Simulation summary

With AFQMC on cohesion (with the RPA's size correction), we obtain for zincblende magnesium telluride an AFQMC cohesive energy of 3.06 eV/atom and a fraction of the cohesive energy due to electron correlation of 32.2 %. In experiments on MgTe (phase not stated), the cohesive energy is 132 kcal/mol (four-coordinate structure).